crystal & space group & case & theory & remark & result \\
\hline
monoclinic Ba3P2Se8 & P2_1/c & potassium substituting for barium, site 4e at 0.42 0.52 0.33 & DD-RSH-CAM & further charges may be stable & (0/-) thermodynamic transition level above the valence band edge 0.29 eV; (0/-) thermodynamic transition level below the conduction band edge 2.16 eV \\
tetragonal NiBiIn4 & P4/mmm & - & HSE12s+SOC & - & N(E) within ~0.2 eV of E_F 0.373 states/eV per atom \\
orthorhombic Ba4Pt5P5 & Cmcm & - & r2SCAN & - & Ba 5p orbital occupancy per atom 6.0; E_F-referenced center of mass of the occupied Ba 5p partial DOS -13.17 eV; Pt 5d orbital occupancy per atom 9.1; E_F-referenced center of mass of the occupied Pt 5d partial DOS -3.25 eV; P 3p orbital occupancy per atom 4.0; E_F-referenced center of mass of the occupied P 3p partial DOS -3.63 eV \\
Zr2AsP & R3m & - & r2SCAN & - & K_0 134 GPa \\
wurtz-kesterite Li2ZnSnSe4 & - & electron carriers & HSE06+SOC & - & largest ratio of power factor to scattering time at room temperature 9.1 ×10¹⁰ W/(m K² s); largest ratio of power factor to scattering time at 600 K 22 ×10¹⁰ W/(m K² s); largest ratio of power factor to scattering time at 900 K 31 ×10¹⁰ W/(m K² s) \\
tetragonal LaMg2Sn2 & I4/mmm & - & r2SCAN & - & La 5d orbital occupancy per atom 2.2; E_F-referenced center of mass of the occupied La 5d partial DOS -1.91 eV; La 4f orbital occupancy per atom 0.2; E_F-referenced center of mass of the occupied La 4f partial DOS -1.13 eV; Sn 5s orbital occupancy per atom 1.5; E_F-referenced center of mass of the occupied Sn 5s partial DOS -7.70 eV \\
Ga2MoO6 & P42/mnm & interstitial Ag & the study of a defect in HSE06 (with r²SCAN's lattice and size correction) & - & HSE06 trap depth of the deepest defect level, relative to the nearest band edge 0.90 eV \\
Cr2SeSCl2 & Pmm2 & - & r²SCAN+rVV10 & - & selenium electric field gradient (V_zz) -4.57 ×10²¹ V/m²; EFG asymmetry parameter η at the Se site 0.90; sulfur electric field gradient (V_zz) 3.01 ×10²¹ V/m²; EFG asymmetry parameter η at the S site 0.85; abs(C_Q) for S 5.04 MHz; highest NQR transition frequency for S 2.81 MHz \\
AlB4N5 & I-4m2 & -1% uniaxial strain along [110] & PBEsol & - & lowest q = 0 optical phonon frequency ν_opt (minus sign if imaginary) 240.5 cm-1; κ_l,avg (300 K) 253.9 W m-1 K-1; κ_ph(300 K) perpendicular to the c axis 313.3 W m-1 K-1; Tr(κ_L)/3 at room temperature with zero isotopic mass variance 294.5 W m-1 K-1 \\
amorphous Hf86Al14 oxide & - & - & r²SCAN+rVV10 & a learned potential made the glass & mass density 8.807 g/cm3; modulus of elasticity in tension 154.401 GPa; avg. CN of cations 6.177; avg. bond length 2.078 angstrom; formation energy per atom (E_form) -3.667 eV per atom \\
CsGa3(SeO3)2F6 & P63mc & - & r2SCAN & - & m_e* 4.70 mₑ \\
triclinic Cu5O2(AsO4)2 & P-1 & - & HSE06 & - & theoretical VBM–CBM gap 3.1 eV \\
orthorhombic Ag2SeO4 & Fddd & - & CAM-B3LYP & - & theoretical largest gap near E_F 5.317 eV; theoretical gap between the highest occupied and lowest unoccupied levels 5.317 eV \\
hexagonal W3Se4S2(0001) & P-6m2 & top layer Se, then W, Se and S, from the bulk band edges & r²SCAN+rVV10 & - & valence band maximum below the vacuum level 5.2 eV \\
hexagonal ZrPtNiGa & P-6m2 & - & HSE06 & - & mean atomic volume 16 Å^3/atom \\
orthorhombic La2CdO4 & Cmce & on the lattice of La2CuO4 & HSE06 & - & onset of the high-absorption region (α ≥ 10/μm) 5.342 eV; R at 589 nm 14.62 %; index of refraction at 589 nm 2.238; extinction coefficient at 589 nm 0.000; index of refraction at 193 nm 2.957; extinction coefficient at 193 nm 0.730 \\